First-principles data

| compound | space group | functional | free-carrier plasma frequency [eV] | r.m.s. Fermi speed [×10⁵ m/s] | resistivity–mean free path product (ρλ) [×10⁻¹⁶ Ω m²] | ωp,min [eV] | ωp,max [eV] | ρ0λ along the best axis [×10⁻¹⁶ Ω m²] |
|---|---|---|---|---|---|---|---|---|
| Ca2Ir2Al | Immm | r2SCAN | 4.11 | 6.50 | 20.1 | 2.82 | 4.70 | 16.7 |
| Mg4Pd5Ga | P4/mmm | r2SCAN | 6.59 | 8.16 | 10.3 | 6.58 | 6.61 | 9.68 |
| Rb2Cu2VTe4 | C222 | r²SCAN+rVV10 | 1.25 | 2.53 | 80.5 | 0.52 | 1.54 | 51.4 |
| Eu2Au6Al3 | R-3c | r2SCAN | 3.02 | 3.61 | 22.9 | 2.74 | 3.15 | 21.0 |
| AgAl6 | P-1 | r2SCAN | 9.46 | 12.2 | 7.12 | 8.83 | 10.28 | 6.15 |
| Ba2Mg4Zn3Ga | P-4m2 | r2SCAN | 3.48 | 4.61 | 20.8 | 2.20 | 3.96 | 16.4 |
| CaMgPd | P-62m | r2SCAN | 4.38 | 6.92 | 18.5 | 4.19 | 4.47 | 18.1 |
| ZnGa5Bi | P4/mmm | r2SCAN | 8.52 | 12.3 | 8.79 | 8.09 | 9.31 | 7.42 |